First-principles data

Compound	Space group	Theory	Remark	Result
WPt3	I4/mmm, tetragonal	PET-OMAD-S (machine-learned potential)	-	unit cell volume 119.7 Å³; number of atoms in the cell 8
Na2ZnSnSe4	I-42m, tetragonal	MS-PBEl	-	unit cell volume 398.7 Å³; number of formula units Z 2
CaTiH5	Imma, orthorhombic	HSE06	-	unit cell volume 321.6 Å³; number of formula units Z 4
VRuPt2	P4/mmm, tetragonal	r2SCAN	doubtful	unit cell volume (Z = 1) 56.92 Å³; volume per atom 14.23 Å³
Ag3PdZn2Si4	C2, monoclinic	r2SCAN	-	unit cell volume 346.9 Å³; number of formula units Z 2
C6H4Br2O2Se	Pc, monoclinic	CHGNet 0.3.0+D3(BJ) (machine-learned potential)	-	unit cell volume 405.9 Å³; number of formula units Z 2; volume per atom 13.53 Å³
Cu2CdPb	Fm-3m	LDA	-	unit cell volume (16 atoms) 268.4 Å³
Sc4CSeS2	Fmmm	r2SCAN+D3(BJ)-ATM	-	unit cell volume (Z = 4) 545.4 Å³; volume per atom 17.05 Å³